First-principles data

| crystal | symmetry | theory | volume magnetization μ$_{0M}$ [T] | magnetic energy difference ΔE = E$_{other}$ − E$_{FM}$ (lowest-energy other order) [meV per magnetic atom] |
|---|---|---|---|---|
| iron fluoride FeF$_{4}$ | P2$_{1}$/c | r2SCAN+U | 0.00 | -14.8 |